First-principles data

rhombohedral Sc<sub>6</sub>O<sub>2</sub>N in R-3; r²SCAN; plasma frequency: 1.62 eV; rms Fermi velocity: 1.91 ×10⁵ m/s; resistivity times mean free path: 37.4 ×10⁻¹⁶ Ω m²; lowest plasma frequency: 1.36 eV; highest plasma frequency: 1.74 eV; resistivity times mean free path along best axis: 32.3 ×10⁻¹⁶ Ω m²
orthorhombic Rh<sub>5</sub>NbZr<sub>2</sub> in Pbam; r²SCAN; plasma frequency: 2.96 eV; rms Fermi velocity: 3.56 ×10⁵ m/s; resistivity times mean free path: 22.1 ×10⁻¹⁶ Ω m²; lowest plasma frequency: 2.74 eV; highest plasma frequency: 3.35 eV; resistivity times mean free path along best axis: 18.1 ×10⁻¹⁶ Ω m²
orthorhombic Ga<sub>3</sub>Ag<sub>3</sub>Mg<sub>2</sub> in Pmmm; r²SCAN; plasma frequency: 7.74 eV; rms Fermi velocity: 11.5 ×10⁵ m/s; resistivity times mean free path: 9.86 ×10⁻¹⁶ Ω m²; lowest plasma frequency: 7.34 eV; highest plasma frequency: 8.13 eV; resistivity times mean free path along best axis: 9.09 ×10⁻¹⁶ Ω m²
monoclinic IrMo<sub>2</sub>Ti<sub>8</sub> in C2/m; r²SCAN; plasma frequency: 2.97 eV; rms Fermi velocity: 2.34 ×10⁵ m/s; resistivity times mean free path: 14.5 ×10⁻¹⁶ Ω m²; lowest plasma frequency: 2.75 eV; highest plasma frequency: 3.13 eV; resistivity times mean free path along best axis: 12.8 ×10⁻¹⁶ Ω m²
SrCu3Ga in Imma; r²SCAN; plasma frequency: 3.46 eV; rms Fermi velocity: 4.47 ×10⁵ m/s; resistivity times mean free path: 20.3 ×10⁻¹⁶ Ω m²; lowest plasma frequency: 3.17 eV; highest plasma frequency: 3.67 eV; resistivity times mean free path along best axis: 18.4 ×10⁻¹⁶ Ω m²
trigonal Al<sub>3</sub>Ga<sub>2</sub>Ag<sub>4</sub> in P3m1; r²SCAN; plasma frequency: 7.28 eV; rms Fermi velocity: 10.7 ×10⁵ m/s; resistivity times mean free path: 10.6 ×10⁻¹⁶ Ω m²; lowest plasma frequency: 6.47 eV; highest plasma frequency: 7.65 eV; resistivity times mean free path along best axis: 9.69 ×10⁻¹⁶ Ω m²
NiIrZn in I4mm; r²SCAN; plasma frequency: 4.56 eV; rms Fermi velocity: 3.81 ×10⁵ m/s; resistivity times mean free path: 11.4 ×10⁻¹⁶ Ω m²; lowest plasma frequency: 2.12 eV; highest plasma frequency: 5.38 eV; resistivity times mean free path along best axis: 8.33 ×10⁻¹⁶ Ω m²
orthorhombic CoMg<sub>4</sub>La in Pmma; r²SCAN; plasma frequency: 3.25 eV; rms Fermi velocity: 4.48 ×10⁵ m/s; resistivity times mean free path: 22.4 ×10⁻¹⁶ Ω m²; lowest plasma frequency: 2.82 eV; highest plasma frequency: 3.87 eV; resistivity times mean free path along best axis: 16.5 ×10⁻¹⁶ Ω m²
La3Ga2Al in P4/mmm; r²SCAN; plasma frequency: 3.47 eV; rms Fermi velocity: 5.88 ×10⁵ m/s; resistivity times mean free path: 28.8 ×10⁻¹⁶ Ω m²; lowest plasma frequency: 3.08 eV; highest plasma frequency: 3.65 eV; resistivity times mean free path along best axis: 26.3 ×10⁻¹⁶ Ω m²
ScZr2NiAg2Al3 in Amm2; r²SCAN; plasma frequency: 2.76 eV; rms Fermi velocity: 2.64 ×10⁵ m/s; resistivity times mean free path: 19.1 ×10⁻¹⁶ Ω m²; lowest plasma frequency: 2.03 eV; highest plasma frequency: 3.56 eV; resistivity times mean free path along best axis: 11.4 ×10⁻¹⁶ Ω m²
Ba6Te3SI2 in C2/m; r2SCAN+rVV10; plasma frequency: 2.94 eV; rms Fermi velocity: 6.19 ×10⁵ m/s; resistivity times mean free path: 36.2 ×10⁻¹⁶ Ω m²; lowest plasma frequency: 2.73 eV; highest plasma frequency: 3.06 eV; resistivity times mean free path along best axis: 33.6 ×10⁻¹⁶ Ω m²
NiAs-type platinum monobismuthide; r²SCAN; plasma frequency: 7.21 eV; rms Fermi velocity: 10.2 ×10⁵ m/s; resistivity times mean free path: 9.92 ×10⁻¹⁶ Ω m²; lowest plasma frequency: 6.56 eV; highest plasma frequency: 7.52 eV; resistivity times mean free path along best axis: 9.01 ×10⁻¹⁶ Ω m²
tetragonal IrRh<sub>3</sub>Y<sub>4</sub> in P4/mmm; r²SCAN; plasma frequency: 3.98 eV; rms Fermi velocity: 5.50 ×10⁵ m/s; resistivity times mean free path: 18.9 ×10⁻¹⁶ Ω m²; lowest plasma frequency: 3.97 eV; highest plasma frequency: 4.00 eV; resistivity times mean free path along best axis: 18.7 ×10⁻¹⁶ Ω m²
monoclinic Ga<sub>2</sub>Pd<sub>8</sub>Zr in C2/m; r²SCAN; plasma frequency: 3.68 eV; rms Fermi velocity: 4.27 ×10⁵ m/s; resistivity times mean free path: 17.0 ×10⁻¹⁶ Ω m²; lowest plasma frequency: 3.19 eV; highest plasma frequency: 3.99 eV; resistivity times mean free path along best axis: 14.4 ×10⁻¹⁶ Ω m²
orthorhombic IrMo<sub>2</sub>Ta<sub>3</sub> in Cmmm; r²SCAN; plasma frequency: 4.50 eV; rms Fermi velocity: 6.00 ×10⁵ m/s; resistivity times mean free path: 15.3 ×10⁻¹⁶ Ω m²; lowest plasma frequency: 4.18 eV; highest plasma frequency: 4.80 eV; resistivity times mean free path along best axis: 13.2 ×10⁻¹⁶ Ω m²
cubic ordered ScSe<sub>0.25</sub>S<sub>0.75</sub> in Pm-3m; r²SCAN; plasma frequency: 6.15 eV; rms Fermi velocity: 7.06 ×10⁵ m/s; resistivity times mean free path: 9.46 ×10⁻¹⁶ Ω m²
tetragonal Ir<sub>9</sub>FeV<sub>2</sub> in P4/mmm; r²SCAN; plasma frequency: 3.84 eV; rms Fermi velocity: 3.47 ×10⁵ m/s; resistivity times mean free path: 13.8 ×10⁻¹⁶ Ω m²; lowest plasma frequency: 3.56 eV; highest plasma frequency: 3.97 eV; resistivity times mean free path along best axis: 12.4 ×10⁻¹⁶ Ω m²
orthorhombic ordered ScIn<sub>1.5</sub>Ga<sub>1.5</sub> in Pmmm; r²SCAN; plasma frequency: 5.83 eV; rms Fermi velocity: 7.97 ×10⁵ m/s; resistivity times mean free path: 12.7 ×10⁻¹⁶ Ω m²; lowest plasma frequency: 5.54 eV; highest plasma frequency: 6.22 eV; resistivity times mean free path along best axis: 11.2 ×10⁻¹⁶ Ω m²
monoclinic La<sub>4</sub>GeBi<sub>2</sub>Se in P2/m; r2SCAN+rVV10; plasma frequency: 1.43 eV; rms Fermi velocity: 4.76 ×10⁵ m/s; resistivity times mean free path: 120 ×10⁻¹⁶ Ω m²; lowest plasma frequency: 1.36 eV; highest plasma frequency: 1.52 eV; resistivity times mean free path along best axis: 109 ×10⁻¹⁶ Ω m²
SrSnGe in P63/mmc; r²SCAN; plasma frequency: 1.65 eV; rms Fermi velocity: 4.83 ×10⁵ m/s; resistivity times mean free path: 94.3 ×10⁻¹⁶ Ω m²; lowest plasma frequency: 1.63 eV; highest plasma frequency: 1.68 eV; resistivity times mean free path along best axis: 92.1 ×10⁻¹⁶ Ω m²
Ag2GaAl3 in P21/m; r²SCAN; plasma frequency: 5.58 eV; rms Fermi velocity: 9.30 ×10⁵ m/s; resistivity times mean free path: 15.6 ×10⁻¹⁶ Ω m²; lowest plasma frequency: 4.52 eV; highest plasma frequency: 6.72 eV; resistivity times mean free path along best axis: 11.1 ×10⁻¹⁶ Ω m²
tetragonal CuAg<sub>2</sub>TeSe<sub>4</sub> in I-4; r2SCAN+rVV10; plasma frequency: 1.87 eV; rms Fermi velocity: 2.48 ×10⁵ m/s; resistivity times mean free path: 37.8 ×10⁻¹⁶ Ω m²; lowest plasma frequency: 1.54 eV; highest plasma frequency: 2.01 eV; resistivity times mean free path along best axis: 31.2 ×10⁻¹⁶ Ω m²
orthorhombic Ga<sub>2</sub>Ag<sub>9</sub>Ba<sub>3</sub> in Immm; r²SCAN; plasma frequency: 3.41 eV; rms Fermi velocity: 4.71 ×10⁵ m/s; resistivity times mean free path: 21.6 ×10⁻¹⁶ Ω m²; lowest plasma frequency: 3.09 eV; highest plasma frequency: 3.88 eV; resistivity times mean free path along best axis: 17.6 ×10⁻¹⁶ Ω m²
Y2ZrCo2 in P4/mbm; r²SCAN; plasma frequency: 2.20 eV; rms Fermi velocity: 1.97 ×10⁵ m/s; resistivity times mean free path: 22.1 ×10⁻¹⁶ Ω m²; lowest plasma frequency: 2.03 eV; highest plasma frequency: 2.51 eV; resistivity times mean free path along best axis: 17.7 ×10⁻¹⁶ Ω m²